Compound	Symmetry	Case	Functional	Remark	Result	measured
Ti4C2SbP	P-6m2	-	PET-OMAD-S (machine-learned potential)	-	lowest q = 0 optical phonon frequency ν_opt (minus sign if imaginary) 101.3 cm⁻¹	-
Cu₂AgIr	P2/m, No. 10	-	PET-OMat-S (machine-learned potential)	-	lowest q = 0 optical phonon frequency ν_opt (minus sign if imaginary) 68.25 cm⁻¹	-
Tl₃SbS₃	Cm, No. 8	constrained to the In₃SbS₃ lattice	PBEsol	-	lowest q = 0 optical phonon frequency ν_opt (minus sign if imaginary) -36.13 cm⁻¹	-
ordered LaSb₀.₂P₀.₈	Immm, No. 71	-	r²SCAN	-	lowest q = 0 optical phonon frequency ν_opt (minus sign if imaginary) 63.54 cm⁻¹	-
ordered Cd₀.₇₅Zn₀.₂₅Se₀.₅Te₀.₅	Amm2, No. 38	-	PET-OMAD-S (machine-learned potential)	-	lowest q = 0 optical phonon frequency ν_opt (minus sign if imaginary) 29.19 cm⁻¹	-
ordered Sc₀.₅In₀.₂₅Al₀.₂₅N	P4mm, No. 99	-	PBEsol	-	lowest q = 0 optical phonon frequency ν_opt (minus sign if imaginary) -97.00 cm⁻¹	-
MoTaNb₂	Fm3̄m, No. 225	-	SevenNet-0 (machine-learned potential)	-	lowest q = 0 optical phonon frequency ν_opt (minus sign if imaginary) 75.04 cm⁻¹	-
Rb₂PoI₆	I4/m, No. 87	-	SG4	-	lowest q = 0 optical phonon frequency ν_opt (minus sign if imaginary) 16.46 cm⁻¹; average ε∞ 5.223; polarization-averaged long-wavelength refractive index 2.285	-
ordered Cs₀.₅Na₀.₅LaO₂	P6̄m2, No. 187	-	PBEsol	-	lowest q = 0 optical phonon frequency ν_opt (minus sign if imaginary) 21.21 cm⁻¹; average ε∞ 4.048; polarization-averaged long-wavelength refractive index 2.012; Δn (ne − no) -0.183	-
cubic gallium(III) nitride	-	+0.75% [111] uniaxial strain	r²SCAN	-	lowest q = 0 optical phonon frequency ν_opt (minus sign if imaginary) 539.2 cm⁻¹; Tr(κL)/3 at 300 K 213.8 W m⁻¹ K⁻¹; in-plane (⊥ c) lattice thermal conductivity at 300 K 215.8 W m⁻¹ K⁻¹; c-axis lattice thermal conductivity at 300 K 209.8 W m⁻¹ K⁻¹; κl,avg (300 K, no isotope scattering) 305.3 W m⁻¹ K⁻¹	GaN (P63mc): thermal conductivity 2 W/(cm K), or 200 W/(m K) (single crystal, 1e+18 carriers per cm³, in the basal plane, 298 K, n-type, laser flash), thermal conductivity 2 W/(cm K) (single crystal, 1e+18 carriers per cm³, along c, 298 K, n-type, laser flash); unstrained GaN (P63mc): thermal conductivity 2 W/(cm K) (300 K)
ZnCuTiMg	F4̄3m, No. 216	15 GPa	PBEsol	-	lowest q = 0 optical phonon frequency ν_opt (minus sign if imaginary) 161.6 cm⁻¹	-
Mn₂B₂Si	Cmmm, No. 65	-1.6% (001) biaxial strain	PET-OMat-S (machine-learned potential)	doubtful: it relaxed to a cell whose proportions differ from the given one's by over 8%	lowest q = 0 optical phonon frequency ν_opt (minus sign if imaginary) 200.4 cm⁻¹	-
Hf₂Ti	Cmmm, No. 65	-	PET-OMat-S (machine-learned potential)	-	lowest q = 0 optical phonon frequency ν_opt (minus sign if imaginary) -65.56 cm⁻¹	-
ordered Mg₀.₂₅Cd₀.₇₅S	P4̄3m, No. 215	-	r²SCAN	-	lowest q = 0 optical phonon frequency ν_opt (minus sign if imaginary) 54.79 cm⁻¹; Tr(κL)/3 at 300 K 9.388 W m⁻¹ K⁻¹; κl,avg (300 K, no isotope scattering) 9.774 W m⁻¹ K⁻¹	-
ordered Mg₀.₄Zn₀.₆S₀.₂Se₀.₈	R3m, No. 160	-1.6% (101̄0) biaxial strain	r²SCAN	-	lowest q = 0 optical phonon frequency ν_opt (minus sign if imaginary) 35.88 cm⁻¹	-
HgCs₂SiSe₄	I4̄, No. 82	constrained to the Cs₂HgGeSe₄ lattice	PBEsol	-	lowest q = 0 optical phonon frequency ν_opt (minus sign if imaginary) 22.19 cm⁻¹	-
InGaB2P4	Amm2	-	PBEsol	-	lowest q = 0 optical phonon frequency ν_opt (minus sign if imaginary) 56.33 cm⁻¹	-
SnScTe	P4/nmm, No. 129	-0.5% (001) biaxial strain	HSE06	-	lowest q = 0 optical phonon frequency ν_opt (minus sign if imaginary) -33.02 cm⁻¹	-
YAgOS	R-3m	on the lattice of YAgOSe	HSE06	-	lowest q = 0 optical phonon frequency ν_opt (minus sign if imaginary) 67.37 cm⁻¹	-
ordered GeS₁.₅Te₀.₅	P3m1, No. 156	-	r2SCAN+rVV10	-	lowest q = 0 optical phonon frequency ν_opt (minus sign if imaginary) 25.81 cm⁻¹	-
Sc₅Sb₄S	I4/mmm, No. 139	-	PET-OMat-S (machine-learned potential)	-	lowest q = 0 optical phonon frequency ν_opt (minus sign if imaginary) 40.42 cm⁻¹	-
RuNbLiSi	F4̄3m, No. 216	-	GAM	-	lowest q = 0 optical phonon frequency ν_opt (minus sign if imaginary) 264.1 cm⁻¹; average ε∞ 25.21; polarization-averaged long-wavelength refractive index 5.021; Δn (ne − no) 0.000	-
Mg₂GeSe₄	I4̄2m, No. 121	-	PET-OMat-S (machine-learned potential)	-	lowest q = 0 optical phonon frequency ν_opt (minus sign if imaginary) 59.72 cm⁻¹	-
pyrite-type germania	-	-	MACE-MPA-0 (machine-learned potential)	-	lowest q = 0 optical phonon frequency ν_opt (minus sign if imaginary) 165.2 cm⁻¹	-
ordered PbGe₀.₅Sn₀.₅	Pmm2, No. 25	-	PBEsol	-	lowest q = 0 optical phonon frequency ν_opt (minus sign if imaginary) 10.25 cm⁻¹	-
FeB-type titanium monosilicide	Pnma, No. 62	+1.6% (100) biaxial strain	vdW-DF2	-	lowest q = 0 optical phonon frequency ν_opt (minus sign if imaginary) 149.7 cm⁻¹	-
ordered Ba₀.₅Sr₁.₅Zn	P4mm, No. 99	-	PBEsol	-	lowest q = 0 optical phonon frequency ν_opt (minus sign if imaginary) 32.57 cm⁻¹; ab-plane electron-phonon resistivity at 300 K 31.65 micro-ohm cm; phonon resistivity ρph parallel to c at T = 300 K 50.55 micro-ohm cm; electron-phonon coupling constant λ 0.315; electron MFP at 300 K 6.437 nm	-
SnGaSe₃	P3̄1m, No. 162	+1.5% (0001) biaxial strain, out-of-plane dimension fixed	r2SCAN+D3(BJ)	-	lowest q = 0 optical phonon frequency ν_opt (minus sign if imaginary) 40.74 cm⁻¹	-
CaSb₂ZrO₆	R3, No. 146	-	PBEsol	-	lowest q = 0 optical phonon frequency ν_opt (minus sign if imaginary) 62.02 cm⁻¹; average ε∞ 4.523; polarization-averaged long-wavelength refractive index 2.127; Δn (ne − no) -0.108	-
SnRh₂Y	I4/mmm, No. 139	+1.5% shear deformation between [110] and [001]	r²SCAN	-	lowest q = 0 optical phonon frequency ν_opt (minus sign if imaginary) 118.7 cm⁻¹	-
Ir2Ni	P-3m1	-	PBEsol	-	lowest q = 0 optical phonon frequency ν_opt (minus sign if imaginary) 99.68 cm⁻¹	-
Pd2In3	P-3m1	-1.6% biaxial strain in the (0001) plane	PET-OMat-S (machine-learned potential)	-	lowest q = 0 optical phonon frequency ν_opt (minus sign if imaginary) 81.05 cm⁻¹	-